Computed values

| Compound | Symmetry | Case | Functional | Result |
|---|---|---|---|---|
| VTi2Ba3O9 | C2/m | - | r2SCAN+U | stiffness matrix element C46 14.5 GPa |
| TiZrRb2S5 | Cmc2_1 | - | r2SCAN+rVV10 shifted to the HSE06 gap | calculated absorption edge offset above Eg 0.10 eV; photon energy at which the direct absorption coefficient reaches 10 μm⁻¹ 2.80 eV; 589 nm absorption coefficient due to k-conserving transitions 0.00 per μm; ideal solar cell efficiency for a 0.5 μm thick absorber with direct absorption only 8.4 % |
| ZnCd2Hg2Te5 | I-4m2 | - | r2SCAN shifted to the HSE06 gap+SOC | refractive index for 589 nm light polarised normal to the c axis 3.25; refractive index along the c axis at 589 nm 3.41 |
| alpha-aluminum arsenate | - | (10-11)-oriented surface, half a layer of Al termination above AlO, from the bulk band edges | DFT-r2SCAN | surface IP 9.36 eV |